Calculations on triclinic C₁₇H₁₈O₃S (P1̄) with r2SCAN+rVV10 yield an electrons per atom (filled shells, S 3p) of 2.8 and a band centre from the valence band top (filled shells, S 3p) of -4.82 eV.
With r2SCAN+rVV10, we obtain for monoclinic BaScTe₃ (C2/m) an electrons per atom (filled shells, Te 5p) of 4.8 and a band centre from the valence band top (filled shells, Te 5p) of -1.86 eV.
With DFT (r2SCAN), we obtain for tetragonal Ti₂Ta₂Ir (I4/mmm) an electrons per atom (filled shells, Ti 3d) of 2.9, a band centre from the Fermi level (filled shells, Ti 3d) of -1.85 eV, an electrons per atom (filled shells, Ta 5d) of 4.1, a band centre from the Fermi level (filled shells, Ta 5d) of -1.75 eV, an electrons per atom (filled shells, Ir 5d) of 8.0 and a band centre from the Fermi level (filled shells, Ir 5d) of -3.48 eV.
With DFT (r2SCAN), we obtain for monoclinic Sc₃Hf₂NbN₆ (C2/m) an electrons per atom (filled shells, Sc 3d) of 1.5, a band centre from the Fermi level (filled shells, Sc 3d) of -4.14 eV, an electrons per atom (filled shells, Hf 5d) of 2.2, a band centre from the Fermi level (filled shells, Hf 5d) of -4.83 eV, an electrons per atom (filled shells, Nb 4d) of 3.5 and a band centre from the Fermi level (filled shells, Nb 4d) of -3.70 eV.
Calculations on CeSF (P4/nmm) with DFT (r2SCAN) yield an electrons per atom (filled shells, F 2p) of 5.5 and a band centre from the valence band top (filled shells, F 2p) of -6.77 eV.
Calculations on orthorhombic YFe₅P₃ (Pnma) with DFT (r2SCAN) yield an electrons per atom (filled shells, Y 4d) of 2.5, a band centre from the Fermi level (filled shells, Y 4d) of -3.67 eV, an electrons per atom (filled shells, Fe 3d) of 6.8, a band centre from the Fermi level (filled shells, Fe 3d) of -3.03 eV, an electrons per atom (filled shells, P 3p) of 4.0 and a band centre from the Fermi level (filled shells, P 3p) of -5.12 eV.
With DFT (r2SCAN), we obtain for tetragonal La₂YAg (P4mm) an electrons per atom (filled shells, La 5d) of 2.3, a band centre from the Fermi level (filled shells, La 5d) of -0.99 eV, an electrons per atom (filled shells, La 4f) of 0.1, a band centre from the Fermi level (filled shells, La 4f) of -0.68 eV, an electrons per atom (filled shells, Y 4d) of 2.0 and a band centre from the Fermi level (filled shells, Y 4d) of -1.23 eV.
With r2SCAN+rVV10, we obtain for monoclinic AuAsSe (Cm) an electrons per atom (filled shells, Au 5d) of 9.4, a band centre from the Fermi level (filled shells, Au 5d) of -5.08 eV, an electrons per atom (filled shells, As 4s) of 1.8, a band centre from the Fermi level (filled shells, As 4s) of -10.94 eV, an electrons per atom (filled shells, As 4p) of 3.3 and a band centre from the Fermi level (filled shells, As 4p) of -3.84 eV.